[PBEsol] monoclinic CsAgAsCl₆ in C2, -0.5% uniaxial deformation along [001]: lowest zone-center optical phonon frequency (negative if imaginary) = 24.97 cm^-1
[MACE-MPA-0 (machine-learned potential)] La2Co4ZnGe3 in P-4m2: lowest zone-center optical phonon frequency (negative if imaginary) = 72.51 cm^-1
[PBEsol] HfTiZn in P4/nmm: lowest zone-center optical phonon frequency (negative if imaginary) = 60.28 cm^-1
[HSE06] rhombohedral LiFe₂IO₆ in R3: lowest zone-center optical phonon frequency (negative if imaginary) = 50.24 cm^-1
[rigid-ion Morse (force field)] Sr2CaO3 in P-3m1, -0.5% biaxial strain in the (0001) plane: lowest zone-center optical phonon frequency (negative if imaginary) = 110.9 cm^-1
[r²SCAN] trigonal Al₄P₃Sb in P3m1: lowest zone-center optical phonon frequency (negative if imaginary) = 57.19 cm^-1
[MACE-MPA-0 (machine-learned potential)] MgCd3Hg2Te6 in P3m1, +1.2% uniaxial strain along [1-100]: lowest zone-center optical phonon frequency (negative if imaginary) = 16.61 cm^-1
[r²SCAN] Rb3YCl6 in R-3: lowest zone-center optical phonon frequency (negative if imaginary) = 48.74 cm^-1, mean high-frequency relative permittivity = 2.352, direction-averaged n(0) = 1.534, ne − no = 0.006
[PBEsol] monoclinic NaMgCuSe₂ in P2/c (remark: doubtful: two programs disagree under PBEsol): lowest zone-center optical phonon frequency (negative if imaginary) = -26.00 cm^-1
[MACE-MPA-0 (machine-learned potential)] tetragonal Ti₄TaW₃Al₂ in P4mm: lowest zone-center optical phonon frequency (negative if imaginary) = 53.62 cm^-1
[r²SCAN] orthorhombic Hf₄PtZn in Cmmm: lowest zone-center optical phonon frequency (negative if imaginary) = 53.14 cm^-1
[r²SCAN] wurtzite-stannite Ag₂ZnSiS₄: lowest zone-center optical phonon frequency (negative if imaginary) = 34.90 cm^-1, mean high-frequency relative permittivity = 5.812, direction-averaged n(0) = 2.411
[PET-OMat-S (machine-learned potential)] cubic Ti₂WRu in Fm3̄m: lowest zone-center optical phonon frequency (negative if imaginary) = 140.5 cm^-1
[PBEsol] rhombohedral Na₂HfWO₆ in R3̄ (remark: doubtful: two programs disagree under PBEsol): lowest zone-center optical phonon frequency (negative if imaginary) = 22.66 cm^-1
[PBEsol] tetragonal LaAsO₄ (lanthanum orthoarsenate) in I4₁/amd: lowest zone-center optical phonon frequency (negative if imaginary) = 84.54 cm^-1, mean high-frequency relative permittivity = 3.667, direction-averaged n(0) = 1.915, ne − no = 0.114
[PBEsol] tetragonal PbSe₂ (lead diselenide) in I4/mcm, at p = 1.5 GPa: lowest zone-center optical phonon frequency (negative if imaginary) = -48.83 cm^-1
[PBEsol] orthorhombic LaMoN₃ in Pmc2₁, +0.8% uniaxial deformation along [010]: lowest zone-center optical phonon frequency (negative if imaginary) = -120.3 cm^-1
[PET-OMat-S (machine-learned potential)] B11 TiAu in P4/nmm: lowest zone-center optical phonon frequency (negative if imaginary) = 94.85 cm^-1
[rVV10] trigonal Sn₂SSeTe₂ in P3m1 (remark: doubtful: it relaxed to a cell whose proportions differ from the given one's by over 8%): lowest zone-center optical phonon frequency (negative if imaginary) = 21.20 cm^-1
[r²SCAN] Cu2Ga2SeTe3 in C2: lowest zone-center optical phonon frequency (negative if imaginary) = 60.78 cm^-1
[rVV10] trigonal Ge₃S₃SeTe₂ in P31m, lattice fixed to that of Hf₃S₃SeTe₂: lowest zone-center optical phonon frequency (negative if imaginary) = -34.59 cm^-1
[r²SCAN] hexagonal CaCdAsH in P6₃mc, +1.5% uniaxial deformation along [112̄0]: lowest zone-center optical phonon frequency (negative if imaginary) = 59.32 cm^-1, mean high-frequency relative permittivity = 8.200, direction-averaged n(0) = 2.864
[PBEsol] Hf2Co6C in Fm-3m: lowest zone-center optical phonon frequency (negative if imaginary) = 99.72 cm^-1
[PET-OMat-S (machine-learned potential)] Hg6S4SeTe in P3m1: lowest zone-center optical phonon frequency (negative if imaginary) = 14.95 cm^-1
[HSE06] hexagonal RbY₂CsS₄ in P6̄m2: lowest zone-center optical phonon frequency (negative if imaginary) = 44.28 cm^-1
[PET-MAD-S 1.6 (machine-learned potential)] orthorhombic InGa₂NAs₂ in Imm2: lowest zone-center optical phonon frequency (negative if imaginary) = 67.53 cm^-1
[PBEsol] orthorhombic LiTlCl₂ in Cmcm, under biaxial strain of +1.5% in the (010) plane: lowest zone-center optical phonon frequency (negative if imaginary) = -33.09 cm^-1, mean high-frequency relative permittivity = 3.748, direction-averaged n(0) = 1.936
[MACE-MPA-0+D3(BJ) (machine-learned potential)] trigonal CaVZnF₆ in P312, lattice fixed to that of SrVZnF₆: lowest zone-center optical phonon frequency (negative if imaginary) = 124.5 cm^-1
[PET-MAD-S 1.6 (machine-learned potential)] orthorhombic CaLaIn₄ in Imm2, uniaxially strained by -3% along [100], zero transverse strain: lowest zone-center optical phonon frequency (negative if imaginary) = 58.29 cm^-1
[PET-OMat-S (machine-learned potential)] monoclinic In₂PbBi₂ in C2/m: lowest zone-center optical phonon frequency (negative if imaginary) = 15.51 cm^-1
[PBEsol] tetragonal Sc₃Au₂Ga in P4/mmm: lowest zone-center optical phonon frequency (negative if imaginary) = 50.66 cm^-1
[r²SCAN] Mg2Zn3S3Te2 in R3m, +2% uniaxial strain along [1-100]: lowest zone-center optical phonon frequency (negative if imaginary) = 29.40 cm^-1